First-principles data

Formula, Symmetry, Method, Remark, Result
SrRhSi, "P2₁3, cubic", r2SCAN, -, magnetic moment per formula unit 0.00 μB
ZnAlN, Cmc21, r2SCAN, -, total magnetic moment per formula unit 0.00 μB
V₂O₂IBr₃, "P1, triclinic", TM, another spin order may be lower, total magnetic moment 2.0 μB/formula unit
Si₇P₃H₁₃, "R3, rhombohedral", r2SCAN, -, net magnetic moment 0.00 μB/formula unit
ScIn₃S₆, "I4₁/amd, tetragonal", r2SCAN+rVV10, -, total spin moment per formula unit 0.00 μB
LiNb12C9O6, C2/m, r2SCAN, -, net moment per formula unit 0.00 μB
YCo₂Si, "Cmcm, orthorhombic", r2SCAN, -, M_tot per f.u. 0.00 Bohr magnetons
SrNiHf₂O₆, "P2₁, monoclinic", r2SCAN+U, -, magnetic moment 0.00 μB per formula unit
VMoO₅, "P4/n, tetragonal", PBE, in its own antiferromagnetic order, magnetic moment 0.00 μB/formula unit
CeFe₂Al₃, "P6/mmm, hexagonal", LDA+SOC, not the ground state, magnetic moment 1.67 μB/formula unit
HfMnPt2, I4/mmm, LDA, other calculations of this phase find no net moment, total spin moment per formula unit 3.50 μB
Fe₁₃Co₃, "P4/mmm, tetragonal", LDA, -, magnetic moment 36.08 μB/formula unit
PtFe6Ni7, P4/mmm, r2SCAN, another spin order may be lower, net moment 21.95 μB/formula unit
NiPt, P3m1, PBEsol, other calculations of this phase find no net moment, magnetic moment 1.00 μB per formula unit
MnPdF₆, "Fm3̄m, cubic", r2SCAN+U, -, total spin moment per formula unit 5.00 μB
ScIrFeB₂, "I4̄m2, tetragonal", HSE06, another spin order may be lower, total magnetic moment per formula unit 2.52 μB
Pb₂SbVO₆, "Pmm2, orthorhombic", PBEsol, another spin order may be lower, total spin moment per formula unit 1.21 μB
rock-salt MnO, -, BEEF-vdW, in its own antiferromagnetic order, total magnetic moment per formula unit 0.00 μB
MnBiSe₂Br, "Pnma, orthorhombic", r2SCAN, not the ground state, net moment per formula unit 5.0 μB
InGaO₃, "Pna2₁, orthorhombic", HSE06, -, magnetic moment 0.00 μB/formula unit
La₃NiPd₄, "P6̄, hexagonal", r2SCAN, -, magnetic moment per formula unit 0.00 μB
MnCoFe₃Ni₃, "P4̄m2, tetragonal", PBE, another spin order may be lower, total spin moment 14.19 μB/formula unit
CoNi₂Fe, "I4̄m2, tetragonal", LDA, another spin order may be lower, net moment 5.39 μB/formula unit
Ti2Cr2GaC3, P63/mmc, r2SCAN, the magnetic order is undecided, total spin moment per formula unit 4.03 μB
TiNiO3, R3c, HSE06, not the ground state, net moment per formula unit 2.0 μB
YPo₃, "Cmcm, orthorhombic", rev-vdW-DF2, -, total magnetic moment 0.00 μB/formula unit
K₂PdC₂, "P3̄m1, trigonal", r2SCAN, -, magnetic moment 0.00 μB per formula unit
perovskite-type EuRh₃B, -, r2SCAN, -, total spin moment per formula unit 5.53 μB
MnGa₂O₄, "Imma, orthorhombic", r2SCAN, -, magnetic moment per formula unit 0.00 μB
In₂O, "Cccm, orthorhombic", r2SCAN, -, magnetic moment per formula unit 0.00 μB
WPd₃, "Pmmm, orthorhombic", r2SCAN, -, total spin moment 0.00 μB per formula unit
Sr₂RuSnO₆, "P4/mmm, tetragonal", r2SCAN, another spin order may be lower, net moment per formula unit 2.03 μB